Cu<sub>8</sub>Ga<sub>7</sub>RuO<sub>16</sub> (P1) by r²SCAN => unit-cell volume 374.1 Å³, number of atoms in the cell 32